Simulation summary

Zn3SiAs4 (I-42m); r2SCAN+rVV10; unit-cell volume (16 atoms): 343.8 Å³; volume per atom: 21.49 Å³
yttrium hexacyanocobaltate(III) (YCo(CN)₆) (P6₃/mmc, No. 194); r2SCAN meta-GGA; unit cell volume (Z = 2): 618.8 Å³